First-principles data

Calculations on tetragonal C5 Hf1 Zr4 in I4/mmm with r2SCAN meta-GGA yield a cell volume of 259.2 Å³, a number of formula units Z of 2 and a volume per atom of 12.96 Å³.
Calculations on monoclinic Hf1 Ni3 Si4 in Pm with r2SCAN-L yield a volume of the conventional unit cell of 109.7 Å³ and a number of atoms in the cell of 8.
Calculations on cubic Au6 Sn1 Sr2 in Fm-3m with DFT (PBEsol) yield a conventional cell volume (36 atoms) of 833.3 Å³.
With r2SCAN+U, we obtain for orthorhombic LuFeO3 in Pnma a unit cell volume of 219.2 Å³, a number of atoms in the cell of 20 and a volume per atom of 10.96 Å³.
With HSE06 hybrid DFT, we obtain for tetragonal Cd1 Hg4 Te5 in I-4 a unit cell volume of 706.5 Å³ and a number of formula units Z of 2.
Calculations on rhombohedral antimony(III) telluride in R-3m with optB86b-vdW yield a volume of the conventional unit cell (hexagonal axes) of 489.3 Å³, a number of atoms in the cell of 15 and a volume per atom of 32.62 Å³.
With DFT (PBEsol), we obtain for trigonal N6 Nb4 V1 Zr1 in P3m1 a unit cell volume of 124.3 Å³ and a number of formula units Z of 1.
With r2SCAN+rVV10, we obtain for hexagonal Nb3 Se4 in P63/m a volume of the unit cell of 303.7 Å³ and a number of atoms in the cell of 14.
With r2SCAN meta-GGA, we obtain for tetragonal Bi1 F4 Rb1 in I41/amd a conventional cell volume (Z = 4) of 415.2 Å³.
Calculations on In3AlSb4 in P3m1 with DFT (PBEsol) yield a unit cell volume of 265.6 Å³ and a number of atoms in the cell of 8.
Calculations on CaPdAgSi2 in I-4m2 with DFT (PBEsol) yield a unit cell volume (10 atoms) of 177.5 Å³.
Calculations on hexagonal Al1 Ti1 Zn1 in P-6m2 with HSE06 hybrid DFT yield a cell volume V of 46.25 Å³ and a number of atoms in the cell of 3.
Calculations on rhombohedral Ba7 Hf1 O21 Ti6 in R3 with r2SCAN meta-GGA yield a unit-cell volume (hexagonal axes) of 1388 Å³ and a number of atoms in the cell of 105.
With r2SCAN meta-GGA, we obtain for orthorhombic Ir1 Zn1 Zr2 in Amm2 a cell volume V of 149.1 Å³ and a number of atoms in the cell of 8.
Calculations on trigonal O6 Os2 Sr1 in P-31m with r2SCAN meta-GGA yield a unit cell volume (Z = 1) of 126.1 Å³ and a volume per atom of 14.01 Å³.
With r2SCAN meta-GGA, we obtain for hexagonal Ga1 Sn3 Zr5 in P63/mcm a unit cell volume (18 atoms) of 385.9 Å³ and a volume per atom of 21.44 Å³.
Calculations on orthorhombic ordered WSn0.2Si1.8 in Fmm2 with DFT (PBE) yield a unit cell volume (60 atoms) of 859.6 Å³ and a volume per atom of 14.33 Å³.
Calculations on Ge3Si in P3m1 with GFN1-xTB (tight binding) yield a unit cell volume of 189.6 Å³, a number of formula units Z of 2 and a volume per atom of 23.70 Å³.
Calculations on tetragonal Be1 Sb2 Sn1 in I-42d with DFT (PBEsol) yield a conventional cell volume of 440.8 Å³ and a number of atoms in the cell of 16.
Calculations on cubic Nb1 Ta1 V4 in F-43m with OFR2 yield a volume of the conventional unit cell of 355.1 Å³ and a number of formula units Z of 4.
With HSE06 hybrid DFT, we obtain for Sc3ZnO in Pm-3m a conventional cell volume of 82.53 Å³ and a number of formula units Z of 1.
With DFT (PBEsol), we obtain for trigonal Al1 In2 P3 in P3m1 a unit cell volume (Z = 2) of 283.8 Å³.
With r2SCAN meta-GGA, we obtain for NiO in F-43m (remark: doubtful) a volume of the unit cell (Z = 4) of 87.38 Å³.
With r2SCAN meta-GGA, we obtain for orthorhombic B2 Ta1 V1 in Cmcm a unit cell volume (16 atoms) of 161.9 Å³ and a volume per atom of 10.12 Å³.